Calculated properties

Q: What does r²SCAN shifted to the HSE06 gap give for CaScO(AsO₄) [C2/c, No. 15]?
A: The n(589 nm) nearly ⊥ bc is 1.77, the RI at 589 nm (along b) is 1.84 and the n (λ = 589 nm, E at 4° to c) is 1.90.

Task: estimate the r²SCAN+SOC result for K₂CaH₃F [Immm, No. 71].
Answer: energy separation of the spin-split valence bands 0.00 meV, valence-band spin-splitting coefficient α 0.00 eV Å, conduction-electron spin splitting 0.00 meV and spin-splitting parameter α of the conduction band 0.00 eV Å

Q: What does DFT-r2SCAN give for Ti₄MnIr₅ [P4/mmm, No. 123]?
A: The ε_2 at 0.5 eV excluding the intraband (Drude) term is 54, the ε_2 at 0.75 eV excluding the intraband (Drude) term is 35, the ε_2 at 1 eV excluding the intraband (Drude) term is 25, the ε_2 at 1.25 eV excluding the intraband (Drude) term is 18, the ε_2 at 1.5 eV excluding the intraband (Drude) term is 18 and the ε_2 at 2 eV excluding the intraband (Drude) term is 23.

Q: What does DFT-r2SCAN give for Sc₂NiCuGa₄ [Amm2, No. 38]?
A: The spectral reflectance R(λ) at 450 nm is 49 %, the spectral reflectance R(λ) at 550 nm is 52 %, the spectral reflectance R(λ) at 633 nm is 56 % and the spectral reflectance R(λ) at 650 nm is 56 %.